Calculated properties

HSE06 run on SnPb₂S₂Se (P-3m1), antimony substitutional on selenium (Sb_{Se}), 1 in 4 finished: calculated energy of the lowest unoccupied state relative to the highest occupied state = 0.000 eV